Computed values

With HSE06, we obtain for the (110) face of Ni₂PdCo₂ (I4/mmm) (7.2 Å thick) (remark: doubtful: the cells may be in different spin or electronic states, so their differences needn't come from the stated change) an average DOS within approximately ±0.2 eV of the Fermi level of 0.223 states/eV per atom, a DOS spin polarization near E_F of -11.86 % and a maximum atom-resolved spin moment of 2.286 Bohr magnetons.